Calculated properties

r²SCAN predicts that Al₂GaC (P6₃/mmc) has a minimum over directions of the phonon-limited resistivity ρ at room temperature (r2SCAN, with SOC correction if any) of 13.85 μΩ-cm.